At the HSE06 level, Sc2Y2CSb2 in I4/mmm, no. 139 shows a near-Fermi-level density of states (DOS, window half-width ≈ 0.2 eV) of 0.775 states/eV per atom.

At the r2SCAN level, tricopper silicide (Cu3Si) in I4/mmm, no. 139 shows a F_vib(50 K) of 34 meV per atom, a F_vib(100 K) of 32 meV per atom, a F_vib(200 K) of 16 meV per atom, a F_vib(298 K) of -11 meV per atom, a F_vib(600 K) of -134 meV per atom and a F_vib(1000 K) of -358 meV per atom.

At the HSE06 with spin–orbit coupling level, electrons in La2HfO5 in C2/c shows a thermopower at 600 K for a doping level of 1e+18 cm⁻³ of -552 μV K⁻¹, a thermopower at 600 K for a doping level of 1e+19 cm⁻³ of -355 μV K⁻¹, a thermopower at 600 K for a doping level of 1e+20 cm⁻³ of -170 μV K⁻¹ and a thermopower at 600 K for a doping level of 1e+21 cm⁻³ of -50 μV K⁻¹.

At the r2SCAN level, AlGaPSb in P-4m2, no. 115 (under 1.5 GPa pressure) shows a frequency of the lowest Γ-point optical mode (negative values denote imaginary frequencies) of 56.53 cm^-1, a lattice thermal conductivity at 300 K, averaged over x, y and z of 27.05 W m⁻¹ K⁻¹, a 300 K lattice thermal conductivity (LTC) transverse to the c axis of 31.06 W m⁻¹ K⁻¹, a c-axis κ_lat at 300 K of 19.04 W m⁻¹ K⁻¹ and a lattice thermal conductivity (κxx + κyy + κzz)/3 at 300 K with one isotope per element of 27.88 W m⁻¹ K⁻¹.